DFT results

Compound & Symmetry & Method & Result \\
\hline
EuBi(PO4)2 & I-4m2 & r²SCAN & unit cell volume (Z = 2) 308.6 Å³ \\
K3P & P63/mmc & GGA-PBE & unit-cell volume 288.9 Å³; number of formula units Z 2; volume per atom 36.11 Å³ \\
SnSiGe2O8 & P-1 & MACE-MPA-0 (machine-learned potential) & unit cell volume 119.2 Å³; number of formula units Z 1 \\
Cs2CaCl4 & I4/mmm & GGA-PBEsol & cell volume V 482.7 Å³; number of formula units Z 2 \\
Na2V3O8 & P4bm & PBE+U & cell volume (26 atoms) 413.7 Å³ \\
rock salt AlN & - & PBE+D3(BJ) & conventional cell volume 65.71 Å³; number of atoms in the cell 8 \\
BiSbTe3 & P3m1 & r2SCAN+D3(BJ) & conventional cell volume (15 atoms) 506.8 Å³ \\
BiBaK & F-43m & GGA-PBEsol & cell volume V (12 atoms) 564.7 Å³ \\
NbBi6O12 & R-3 & r²SCAN & unit cell volume (hexagonal axes) 872.7 Å³; number of formula units Z 3 \\
Sn & P43212 & HSE06 & unit-cell volume (12 atoms) 368.2 Å³; volume per atom 30.69 Å³ \\
In2SbGaAlAs5 & Cm & B3LYP & cell volume 565.9 Å³; number of formula units Z 2 \\
Al4Sr & I4/mmm & r²SCAN & volume of the conventional unit cell 221.4 Å³; number of atoms in the cell 10; volume per atom 22.14 Å³ \\